Formula  Space group  Case  experimental value  Method  Remark  Result
Na3Ag3W2O6F6  R-3  O vacancy  -  r2SCAN with HSE06 band edges  further charges may be stable  ε(0/2+) − Ev 1.30 eV; Ec − ε(0/2+) 2.72 eV; ε(1-/0) − Ev 2.73 eV; Ec − ε(1-/0) 1.29 eV; ε(2-/1-) − Ev 3.88 eV; Ec − ε(2-/1-) 0.14 eV
Fe2Co  Cmmm  -  Fe2Co (phase not stated): saturation magnetisation = 2.43 T (298 K, saturation induction, approximate composition)  r2SCAN+SOC  -  magnetocrystalline anisotropy coefficient 0.35 MJ/m³; magnetic anisotropy energy (MAE) 0.025 meV per magnetic atom; anisotropy field Ba 0.36 T; magnetic hardness parameter κ 0.27; theoretical maximum energy product 596 kJ/m³; spin magnetisation 2.46 T
MoSe16W7  P-6m2  V_W, site 1a at 0 0 0  -  HSE06 hybrid DFT  -  ε(0/1+) − Ev 0.01 eV; Ec − ε(0/1+) 1.47 eV; ε(1-/0) − Ev 0.52 eV; Ec − ε(1-/0) 0.96 eV; ε(2-/1-) − Ev 1.11 eV; Ec − ε(2-/1-) 0.38 eV
Bi4O11Ta2  P-1  self-localized electron  -  r2SCAN meta-GGA  -  polaron self-trapping energy 0.51 eV; level position below the CBM 1.62 eV; strain energy of the distorted lattice 1.11 eV